According to r2SCAN+U, CuSbTeO6 (P-31c) has an electric field gradient V_zz at Cu of -1.12 ×10²¹ V/m², a (V_xx − V_yy)/V_zz at the Cu site of 0.00, an absolute value of eQV_zz/h at the copper nucleus of 5.98 MHz, a highest nuclear quadrupole resonance frequency of copper of 2.99 MHz, an electric field gradient V_zz at Sb of 6.95 ×10²¹ V/m² and a (V_xx − V_yy)/V_zz at the Sb site of 0.00.

At the r2SCAN+rVV10 level, ordered YInSe0.5S1.5 (P3m1) shows an electric field gradient V_zz at Se of 4.35 ×10²¹ V/m² and a (V_xx − V_yy)/V_zz at the Se site of 0.00.

According to r2SCAN, Y2MgCu2 (Immm) has an electric field gradient V_zz at Y of -2.66 ×10²¹ V/m², a (V_xx − V_yy)/V_zz at the Y site of 0.64, an electric field gradient V_zz at Mg of 1.75 ×10²¹ V/m², a (V_xx − V_yy)/V_zz at the Mg site of 0.25, an absolute value of eQV_zz/h at the magnesium nucleus of 8.41 MHz and a highest nuclear quadrupole resonance frequency of magnesium of 2.49 MHz.

According to r2SCAN, K3VO4 (I-42m) has an electric field gradient V_zz at V of 0.88 ×10²¹ V/m², a (V_xx − V_yy)/V_zz at the V site of 0.00, an absolute value of eQV_zz/h at the vanadium nucleus of 1.10 MHz, a highest nuclear quadrupole resonance frequency of vanadium of 0.236 MHz, an electric field gradient V_zz at O of 1.74 ×10²¹ V/m² and a (V_xx − V_yy)/V_zz at the O site of 0.59.

At the r2SCAN+rVV10 level, Ba2TaAs3 (Cmce) shows an electric field gradient V_zz at Ta of 16.3 ×10²¹ V/m², a (V_xx − V_yy)/V_zz at the Ta site of 0.57, an absolute value of eQV_zz/h at the tantalum nucleus of 1253 MHz and a highest nuclear quadrupole resonance frequency of tantalum of 259 MHz.

According to r2SCAN+U, Ca12Co7FeO24 (P2) has an electric field gradient V_zz at Fe of -6.49 ×10²¹ V/m² and a (V_xx − V_yy)/V_zz at the Fe site of 0.00.

According to r2SCAN, MgCo2B6 (Immm) has an electric field gradient V_zz at Mg of 1.35 ×10²¹ V/m², a (V_xx − V_yy)/V_zz at the Mg site of 0.44, an absolute value of eQV_zz/h at the magnesium nucleus of 6.51 MHz, a highest nuclear quadrupole resonance frequency of magnesium of 1.89 MHz, an electric field gradient V_zz at Co of 2.64 ×10²¹ V/m² and a (V_xx − V_yy)/V_zz at the Co site of 0.94.

At the r2SCAN level, RuInSn (P4/nmm) shows an electric field gradient V_zz at Ru of -0.27 ×10²¹ V/m², a (V_xx − V_yy)/V_zz at the Ru site of 0.00, an absolute value of eQV_zz/h at the ruthenium nucleus of 2.99 MHz, a highest nuclear quadrupole resonance frequency of ruthenium of 0.896 MHz, an electric field gradient V_zz at In of -7.43 ×10²¹ V/m² and a (V_xx − V_yy)/V_zz at the In site of 0.00.